Simulation summary

In$_{2}$S$_{3}$ (Fddd) by r2SCAN shifted to the HSE06 gap => calculated onset above band gap 0.25 eV, onset of direct absorption at 10 per μm 2.90 eV, direct absorption at 589 nm 1.2 per μm, efficiency of an ideal solar cell 0.5 μm thick by direct absorption 18.1 %
Rh$_{6}$VZn$_{5}$ (Cmmm) by r2SCAN => resistivity times mean free path along worst axis 20.3 ×10⁻¹⁶ Ω m²
NaLi2AgS2 (Ibam) by r2SCAN => mean Bader charge (Na) 0.84 e, mean Bader charge (Li) 0.89 e, mean Bader charge (Ag) 0.20 e, mean Bader charge (S) -1.41 e
Cr$_{2}$Ir$_{8}$Ni (C2/m) by r2SCAN => sizes of spin moments (with spin-orbit coupling, Cr) 2.28 μB
Ge$_{3}$S$_{4}$Se$_{2}$ (P3m1) by rVV10 (remark: without LO-TO splitting) => top optical phonon 358 cm-1
BSb$_{6}$Ti$_{10}$ (P-31m) by r2SCAN => field gradient Vzz (B) -0.29 ×10²¹ V/m², field gradient's asymmetry (B) 0.00, quadrupole coupling size (B) 0.280 MHz, highest NQR line (B) 0.140 MHz, field gradient Vzz (Sb) -14.0 ×10²¹ V/m², field gradient's asymmetry (Sb) 0.86
AgCsF$_{4}$Rb$_{2}$ (Cmcm) by r2SCAN => quadrupole coupling size (Rb) 5.87 MHz, highest NQR line (Rb) 3.03 MHz, field gradient Vzz (Ag) 1.80 ×10²¹ V/m², field gradient's asymmetry (Ag) 0.96
MnPt (101) [P4/mmm]/SiSe$_{2}$ (100) [Ibam] junction by r2SCAN+rVV10 => shortest distance across 2.33 Å, interface dipole 0.14 eV
AlGa$_{3}$N$_{3}$Sb (Amm2) by MACE-MPA-0 (machine-learned potential) => shear modulus (Hill average) 34.30 GPa, Young's modulus (Hill average) 90.51 GPa, Poisson's ratio (Hill average) 0.319, longitudinal speed of sound in a polycrystal 4.808 km/s, transverse speed of sound in a polycrystal 2.478 km/s, elastic Debye temperature 336.0 K
Cs$_{2}$GdI$_{6}$Li (Fm-3m) by r2SCAN+rVV10 => site moments (Gd) 7.00 μB
CaH$_{3}$Rh (Pm-3m) by r2SCAN => net moment 0.0 μB/atom
AsCaI (P2$_{1}$/m) by r2SCAN+rVV10 => quadrupole coupling size (As) 269 MHz, highest NQR line (As) 136 MHz, field gradient Vzz (I) 5.65 ×10²¹ V/m², field gradient's asymmetry (I) 0.96, quadrupole coupling size (I) 94.0 MHz, highest NQR line (I) 25.0 MHz
Cu2MgIn2S5 (Cm), electrons by r2SCAN + SOC (remark: The undoped crystal's own electrons and holes change the coefficient by 10 μV/K or more up to 10¹⁸ per cm³ at 600 K and up to 10¹⁹ at 900 K, and the second set's often at heavier doping and lower temperature too. Those values hang on the gap, and on giving electrons and holes the same relaxation time. r2SCAN usually makes a gap too narrow) => Seebeck coefficient at 900 K (doping 1e+18 per cm³) -193 μV/K, Seebeck coefficient at 900 K (doping 1e+19 per cm³) -199 μV/K, Seebeck coefficient at 900 K (doping 1e+20 per cm³) -87 μV/K
MgRh3Zn2 (P4/mmm) by r2SCAN => states at the Fermi level 0.48 per eV per atom
Ba$_{2}$NpO$_{6}$Ti (Fm-3m) by r2SCAN+U => field gradient Vzz (Ba) 0.00 ×10²¹ V/m², field gradient Vzz (Ti) 0.00 ×10²¹ V/m², field gradient Vzz (O) 0.72 ×10²¹ V/m², field gradient's asymmetry (O) 0.00, quadrupole coupling size (O) 0.445 MHz, highest NQR line (O) 0.133 MHz
CdI2-type HfSe$_{2}$, -1.6% uniaxial strain along [11-20] by LDA => energy relative to the unstrained cell 2.468 meV/atom, uniaxial stress, positive in tension -1.820 GPa